First-principles data

SrSiN2 in I-42d
functional: DFT (PBEsol)
static ε_r: 14.9

cubic perovskite rubidium magnesium fluoride
functional: r2SCAN meta-GGA
static ε_r: 5.8

K2YInO4 in P2/m
functional: r2SCAN meta-GGA
static ε_r: 11.8

ScGaF6 in R-3
functional: r2SCAN meta-GGA
static ε_r: 6.8

In2ZrF6 in C2/m
functional: DFT (PBEsol)
static ε_r: 24.0

KNdTe2 in R-3m
functional: r2SCAN and r2SCAN+rVV10
static ε_r: 12.8

NaLi2SbBr6 in R-3, on the lattice of NaLi2AsBr6
functional: r2SCAN+D3(BJ)-ATM
static ε_r: 10.4

LuInNb2O8 in Cm
functional: DFT (PBEsol)
static ε_r: 24.8

BaRaCaSO6 in F-43m
functional: r2SCAN meta-GGA
static ε_r: 16.6

Zn2NF (zinc nitride fluoride) in I-42d
functional: r2SCAN meta-GGA
static ε_r: 15.5

hexagonal lanthanum oxide in P-3m1, +1.5% uniaxial strain along [1-100]
functional: DFT (PBEsol)
static ε_r: 27.0
observed: unstrained La2O3 (P-3m1): static permittivity = 30 (approximate)

alpha-germanium nitride, +2.4% biaxial strain in the (11-20) plane
functional: r2SCAN meta-GGA
static ε_r: 9.4
observed: Ge3N4 (amorphous): static permittivity = 8 (film, vapor deposited, average over growth temperatures)

ordered In0.2Al0.8Sb0.2As0.8 in Imm2, at 6 GPa
functional: r2SCAN meta-GGA
remark: doubtful
static ε_r: 10.9

AcScSO6 in P312
functional: r2SCAN meta-GGA
static ε_r: 17.7

LiNbO3-type zinc metatitanate in R3c, -4.5% uniaxial strain along [0001], other dimensions held
functional: DFT (PBEsol)
static ε_r: 38.7
observed: unstrained ZnTiO3 (R-3): static permittivity = 19 (ceramic, at 10 GHz)

inverse perovskite Ba3GeO in Pnma
functional: r2SCAN meta-GGA
static ε_r: 34.5